DFT results

DFT (r2SCAN) run on Nb2WMo (P4mm, No. 99) finished: (ρλ)_ab = 6.887 10⁻¹⁶ Ω m², out-of-plane (c-axis) ρλ product = 8.046 10⁻¹⁶ Ω m²
DFT (r2SCAN) run on NiAs-type SnCu (P63/mmc, No. 194) finished: (ρλ)_ab = 8.614 10⁻¹⁶ Ω m², out-of-plane (c-axis) ρλ product = 10.17 10⁻¹⁶ Ω m²
DFT (PBEsol) run on CuVN2 (R-3m, No. 166) finished: (ρλ)_ab = 20.72 10⁻¹⁶ Ω m², out-of-plane (c-axis) ρλ product = 16.09 10⁻¹⁶ Ω m²
DFT (PBEsol) run on ZrNiCuSi2 (I-4m2, No. 119) finished: (ρλ)_ab = 17.09 10⁻¹⁶ Ω m², out-of-plane (c-axis) ρλ product = 17.10 10⁻¹⁶ Ω m², Poisson's ratio ν_H in the Hill approximation = 0.276, v_L (polycrystal) = 6.737 km s⁻¹, S-wave velocity of the polycrystalline material = 3.750 km s⁻¹, Debye temperature (elastic) = 519.8 K
DFT (PBEsol) run on Zr2Nb (I4/mmm, No. 139) finished: (ρλ)_ab = 5.153 10⁻¹⁶ Ω m², out-of-plane (c-axis) ρλ product = 9.834 10⁻¹⁶ Ω m²
DFT (PBEsol) run on MoNiSn (P63/mmc, No. 194), at the lattice parameters of NbNiSn finished: (ρλ)_ab = 11.42 10⁻¹⁶ Ω m², out-of-plane (c-axis) ρλ product = 8.955 10⁻¹⁶ Ω m²
DFT (r2SCAN) run on Sc2AuAg (P4/mmm, No. 123) finished: (ρλ)_ab = 10.13 10⁻¹⁶ Ω m², out-of-plane (c-axis) ρλ product = 10.05 10⁻¹⁶ Ω m²
DFT (r2SCAN) run on NbAuAl (P-6m2, No. 187) finished: (ρλ)_ab = 15.87 10⁻¹⁶ Ω m², out-of-plane (c-axis) ρλ product = 19.04 10⁻¹⁶ Ω m², ΔE (vs. P63/mmc phase) = 33.18 meV per atom